DFT results

PBEsol predicts that BaPdAgBiSb (space group Pma2, No. 28) (at 6 GPa) has an electronic DOS in a window of about ±0.4 eV centered on the Fermi energy of 0.362 states/eV per atom.
r2SCAN+SOC gives Pt2CuIn (space group I4/mmm, No. 139) an electronic DOS in a window of about ±0.4 eV centered on the Fermi energy of 0.296 states/eV per atom.
rMGGAC gives NbSn3S3Se5 (space group P3m1) (at 1 GPa) an electronic DOS in a window of about ±0.4 eV centered on the Fermi energy of 0.297 states/eV per atom.
PBEsol gives the Ir_Si defect in CaF2-type nickel disilicide (1 in 16) an electronic DOS in a window of about ±0.4 eV centered on the Fermi energy of 0.326 states/eV per atom.
SOGGA11 gives Co3Pd2 (space group R-3m, No. 166) (spins ferromagnetic) an electronic DOS in a window of about ±0.4 eV centered on the Fermi energy of 1.156 states/eV per atom, a spin polarization near the Fermi level of -62.61 % and a max. atomic spin moment ms of 1.866 Bohr magnetons.
r²SCAN gives the neutral Zr_Ti defect in ScZrTiAl (space group P4/nmm, No. 129) (32-atom cell) an electronic DOS in a window of about ±0.4 eV centered on the Fermi energy of 0.952 states/eV per atom.
r²SCAN predicts that CoPtPdNi (space group I-4m2, No. 119) has an electronic DOS in a window of about ±0.4 eV centered on the Fermi energy of 0.947 states/eV per atom, a spin polarization near the Fermi level of -65.70 % and a max. atomic spin moment ms of 2.138 Bohr magnetons.
vdW-DF3-opt2 gives Hf5Ga4 (space group P6_3/mcm, No. 193) an electronic DOS in a window of about ±0.4 eV centered on the Fermi energy of 0.871 states/eV per atom.
r²SCAN gives the Ru_Mo defect in MoP2 (molybdenum diphosphide) (space group Cmc2_1, No. 36) (1 in 12) an electronic DOS in a window of about ±0.4 eV centered on the Fermi energy of 0.172 states/eV per atom.
r²SCAN gives CuAgAl10 (space group C2/m, No. 12) an electronic DOS in a window of about ±0.4 eV centered on the Fermi energy of 0.364 states/eV per atom, a frequency of the highest optical mode at Γ in the computed cell of 339.1 1/cm and an AgAl5–CuAl5 mixing energy (P-3m1 endmembers as reference) of 7.533 meV per atom.
PBEsol predicts that the La_Y defect (15-fold site) in Y5AgZn2 (space group Fmmm, No. 69) (1 in 20) has an electronic DOS in a window of about ±0.4 eV centered on the Fermi energy of 1.163 states/eV per atom.
HSE06 predicts that MnCoSi (space group Pnma, No. 62) has an electronic DOS in a window of about ±0.4 eV centered on the Fermi energy of 0.220 states/eV per atom, a spin polarization near the Fermi level of 4.24 % and a max. atomic spin moment ms of 3.760 Bohr magnetons. In experiments on it, the ordered moment is 3 μB (TiNiSi type, for Mn, approximate).